Task: estimate the HSE06 + spin-orbit coupling result for holes in the valence band of CdAl4P4Se in R3m.
Answer: thermopower S with 1e+18 carriers/cm³ at 600 K 555 uV/K, thermopower S with 1e+19 carriers/cm³ at 600 K 358 uV/K, thermopower S with 1e+20 carriers/cm³ at 600 K 180 uV/K and thermopower S with 1e+21 carriers/cm³ at 600 K 92 uV/K